Simulation summary

Y6Ge2SiTe3 (C2/m, No. 12) was studied in r2SCAN+rVV10, where its density of states at the Fermi level equals 0.11 per eV per atom.
Ac3PtO6 (P2/m, No. 10) was studied in DFT-r2SCAN, where its maximum sphere-projected spin moment equals 0.41 μ_B.
La2Mg4IrCu (Amm2, No. 38) was studied in DFT-r2SCAN, where its bulk modulus equals 58 GPa.
Within r2SCAN+DMFT at 600 K, CaNiGeN (P4/nmm, No. 129) is found to have a DMFT magnetic-ion character of the band-edge states (lesser of the two edge values, 0 if there is no gap or a broad band defines it) of 0.00 %.
scheelite-type BaWO4 (I41/a) was studied in DFT-r2SCAN, where its conduction-band Fröhlich electron–phonon coupling constant equals 5.32, its electron polaron binding energy equals 224 meV, its Fröhlich α (holes) equals 7.81 and its mean LO phonon frequency ω_LO equals 39 meV.
Within r2SCAN+rVV10, non-crystalline tantalum silicon tellurium oxide (Si/(Ta+Si+Te) = 0.3, Te/(Ta+Si+Te) = 0.06) (remark: a learned potential made the glass; this method failed its lab check; its conductivities tend to be low) is found to have a κ_AF at 300 K of 0.602 W/(m K) and a D_th at 300 K of 0.300 mm²/s.
Co3Ni3C (P-3m1, No. 164) was studied in DFT-r2SCAN, where its mean atomic volume equals 11 Å3/atom.
Within r2SCAN+rVV10, CaMgAsCl (R-3m) is found to have an energy above hull (E_hull) of 20 meV atom⁻¹, a cohesive energy per atom of 3.84 eV/atom and a mass per unit volume of 2.98 g/cc.
The (11-20) face of SrGa3(BO3)4 (R32, No. 155) (terminated by 4 O over 2 Ga) was studied in DFT-r2SCAN, where its work function Φ equals 7.6 eV.
Within r2SCAN+rVV10, non-crystalline zinc gallium tin oxide (Ga/(Zn+Ga+Sn) = 0.3, Sn/(Zn+Ga+Sn) = 0.3) (remark: a learned potential made the glass) is found to have a dens. of 5.86 g/cc.
Ti6VSb (Amm2, No. 38) was studied in DFT-r2SCAN, where its principal EFG component V_zz at the V site equals -0.66 ×10²¹ V/m², its EFG asymmetry parameter η at the V site equals 0.68, its magnitude of e²qQ/h at the V site equals 0.824 MHz, its highest pure quadrupole resonance frequency of vanadium equals 0.168 MHz, its principal EFG component V_zz at the Sb site equals 3.16 ×10²¹ V/m² and its EFG asymmetry parameter η at the Sb site equals 0.69.
Within DFT-r2SCAN, La2Zn4GaSi3 (P-4m2) is found to have a plasma frequency ω_p of 3.99 eV, a r.m.s. Fermi speed of 7.53 ×10⁵ m/s, a ρ·λ of 24.8 ×10⁻¹⁶ Ω m², a min. plasma freq. of 2.49 eV, a maximum plasma frequency of 4.56 eV and a ρλ along the most favorable axis of 19.9 ×10⁻¹⁶ Ω m².
Within DFT-r2SCAN, SrIr3Si7 (R-3c, No. 167) is found to have a number of 5d electrons per iridium atom in filled states of 8.1, an Ir 5d-band center vs. E_F (occupied states) of -3.51 eV, a number of 3p electrons per silicon atom in filled states of 2.7 and a Si 3p-band center vs. E_F (occupied states) of -4.38 eV.
Y3PdPt2InSn2 (Amm2, No. 38) was studied in DFT-r2SCAN, where its second-order elastic constant C44 equals 54.7 GPa, its second-order elastic constant C55 equals 64.7 GPa and its second-order elastic constant C66 equals 65.5 GPa.
Within DFT-r2SCAN, Co3CuSb12 (R-3, No. 148) is found to have a formation enthalpy of -0.1 eV/atom.
Within r2SCAN with HSE06 band edges, a sulfur-site vacancy in enargite-type Cu3SbS4 (under growth conditions most conducive to the defect, on the 2a site at (0, 0.18, 0.64)) (remark: further charges may be stable) is found to have a formation energy at the VBM for charge state 0 of 0.73 eV.